Calculations on ordered In0.5Ga0.5Sb [#115] (3 + 3 superlattice) with PET-OMAD-S+D3(BJ) (machine-learned potential) yield an orientation-averaged phonon thermal conductivity at 300 K of 6.080 W/(m·K), a κph(300 K) perpendicular to the c axis of 6.738 W/(m·K), a c-axis phonon thermal conductivity κph at T = 300 K of 4.764 W/(m·K) and an average κL at 300 K (isotopically pure) of 6.120 W/(m·K). As measured, In0.5Ga0.5Sb (alloy, F-43m) has a thermal conductivity of 0.053 W/(cm K) (polycrystal, 300 K).
Calculations on Mg2CdO3 [C2/c] with PET-OMat-S+D3(BJ) (machine-learned potential) yield an orientation-averaged phonon thermal conductivity at 300 K of 4.674 W/(m·K) and an average κL at 300 K (isotopically pure) of 4.721 W/(m·K).